DFT results

crystal, space group, theory, remark, alloy formation enthalpy from the Cmce parent compounds Sr₂SnO₄ and Sr₂TiO₄ [meV atom⁻¹]
Sr4TiSnO8, C2/m, DFT-HSE06, doubtful: it includes the strain energy of another functional's geometry, 5.434